Simulation summary

Task: estimate the r2SCAN result for MgPd8Al2 (space group Immm).
Answer: minimum palladium–aluminum bond distance d_min 2.55 Å, minimum magnesium–palladium bond distance d_min 2.66 Å and distance between nearest palladium atoms 2.66 Å

Q: What does r2SCAN+rVV10 give for C10H14F6N2O4V2 (space group P-1)?
A: The minimum hydrogen–oxygen bond distance d_min is 0.99 Å, the minimum nitrogen–hydrogen bond distance d_min is 1.04 Å, the minimum hydrogen–carbon bond distance d_min is 1.08 Å, the distance between nearest carbon atoms is 1.38 Å, the minimum hydrogen–fluorine bond distance d_min is 1.59 Å and the minimum vanadium–oxygen bond distance d_min is 1.61 Å.

Task: estimate the r2SCAN result for monoclinic LiLa2NpS6 (space group P21/c, no. 14).
Answer: minimum neptunium–sulfur bond distance d_min 2.56 Å, minimum lithium–sulfur bond distance d_min 2.57 Å and minimum lanthanum–sulfur bond distance d_min 2.90 Å

Q: What does r2SCAN+rVV10 give for monoclinic CsNpRuS3 (space group P21/m, no. 11)?
A: The minimum ruthenium–sulfur bond distance d_min is 2.30 Å, the minimum neptunium–sulfur bond distance d_min is 2.72 Å and the minimum cesium–sulfur bond distance d_min is 3.48 Å.

Q: What does r2SCAN give for hexagonal Cu6InGe (space group P-6m2, no. 187)?
A: The distance between nearest copper atoms is 2.53 Å, the minimum copper–germanium bond distance d_min is 2.63 Å and the minimum copper–indium bond distance d_min is 2.67 Å.

Q: What does r2SCAN give for monoclinic Sc2Hf2C3 (space group C2/m, no. 12)?
A: The minimum hafnium–carbon bond distance d_min is 2.24 Å and the minimum scandium–carbon bond distance d_min is 2.28 Å.

Q: What does r2SCAN+rVV10 give for PbFCl-type strontium fluoroiodide?
A: The minimum strontium–fluorine bond distance d_min is 2.50 Å and the minimum strontium–iodine bond distance d_min is 3.40 Å.

Q: What does r2SCAN give for Mg4Ga5Sn (space group P4/mmm)?
A: The minimum magnesium–gallium bond distance d_min is 2.92 Å and the distance between nearest tin atoms is 3.12 Å.

Q: What does r2SCAN give for tetragonal TiNb3Ir4 (space group P4/mmm, no. 123)?
A: The minimum titanium–iridium bond distance d_min is 2.63 Å and the minimum niobium–iridium bond distance d_min is 2.80 Å.

Task: estimate the r2SCAN result for Rh3ZnB (space group P63/mmc).
Answer: minimum rhodium–boron bond distance d_min 2.06 Å and minimum rhodium–zinc bond distance d_min 2.79 Å

Q: What does r2SCAN give for orthorhombic Sr3ZnAl4 (space group Pmmn, no. 59)?
A: The minimum zinc–aluminum bond distance d_min is 2.62 Å and the minimum strontium–zinc bond distance d_min is 3.09 Å.

Task: estimate the r2SCAN result for trigonal HfZr3Sb2As2 (space group P3m1, no. 156).
Answer: minimum hafnium–arsenic bond distance d_min 2.66 Å, minimum zirconium–arsenic bond distance d_min 2.68 Å, minimum hafnium–antimony bond distance d_min 2.93 Å and minimum zirconium–antimony bond distance d_min 2.96 Å

Q: What does r2SCAN give for monoclinic Rb2Sb4O11 (space group C2/m, no. 12)?
A: The minimum antimony–oxygen bond distance d_min is 1.92 Å and the minimum rubidium–oxygen bond distance d_min is 2.95 Å.

Task: estimate the r2SCAN result for KBaYB6O12 (space group R3).
Answer: minimum boron–oxygen bond distance d_min 1.32 Å, minimum yttrium–oxygen bond distance d_min 2.26 Å, minimum barium–oxygen bond distance d_min 2.79 Å and minimum potassium–oxygen bond distance d_min 2.93 Å

Task: estimate the r2SCAN result for rhombohedral Mg2Co3Zn (space group R-3m, no. 166).
Answer: distance between nearest cobalt atoms 2.42 Å, minimum cobalt–zinc bond distance d_min 2.48 Å and minimum magnesium–cobalt bond distance d_min 2.84 Å

Q: What does r2SCAN give for trigonal La3Rh9GeB2 (space group P-3m1, no. 164)?
A: The minimum rhodium–boron bond distance d_min is 2.09 Å, the minimum rhodium–germanium bond distance d_min is 2.38 Å and the minimum lanthanum–rhodium bond distance d_min is 3.05 Å.

Task: estimate the r2SCAN result for tetragonal Sr2MgO2Cl2 (space group I4/mmm, no. 139).
Answer: minimum magnesium–oxygen bond distance d_min 2.04 Å, minimum strontium–oxygen bond distance d_min 2.60 Å and minimum magnesium–chlorine bond distance d_min 2.72 Å

Q: What does r2SCAN+U+rVV10 give for orthorhombic CoHPO3·H2O (space group Pca21, no. 29)?
A: The minimum hydrogen–oxygen bond distance d_min is 0.98 Å, the minimum hydrogen–phosphorus bond distance d_min is 1.40 Å, the minimum phosphorus–oxygen bond distance d_min is 1.52 Å and the minimum cobalt–oxygen bond distance d_min is 2.06 Å.

Q: What does r2SCAN give for tetragonal GdBiCu2O2S2 (space group P4mm, no. 99)?
A: The minimum bismuth–oxygen bond distance d_min is 2.27 Å, the minimum gadolinium–oxygen bond distance d_min is 2.30 Å and the minimum copper–sulfur bond distance d_min is 2.36 Å.

Q: What does r2SCAN give for triclinic Ba2VO2F5 (space group P-1, no. 2)?
A: The minimum vanadium–oxygen bond distance d_min is 1.63 Å, the minimum vanadium–fluorine bond distance d_min is 1.88 Å and the minimum barium–fluorine bond distance d_min is 2.48 Å.

Q: What does r2SCAN+rVV10 give for La2AcS3 (space group Immm)?
A: The minimum lanthanum–sulfur bond distance d_min is 2.94 Å and the minimum actinium–sulfur bond distance d_min is 2.97 Å.

Task: estimate the r2SCAN result for monoclinic K3PrPm2O6 (space group C2/m, no. 12).
Answer: minimum promethium–oxygen bond distance d_min 2.40 Å, minimum praseodymium–oxygen bond distance d_min 2.43 Å and minimum potassium–oxygen bond distance d_min 2.81 Å

Q: What does r2SCAN+rVV10 give for Sb4O6I (space group C2/m)?
A: The minimum antimony–oxygen bond distance d_min is 1.95 Å and the minimum antimony–iodine bond distance d_min is 3.22 Å.

Task: estimate the r2SCAN result for Sr2Rh4Sn3Sb (space group P-4m2).
Answer: minimum rhodium–tin bond distance d_min 2.64 Å, minimum rhodium–antimony bond distance d_min 2.65 Å and minimum strontium–rhodium bond distance d_min 3.47 Å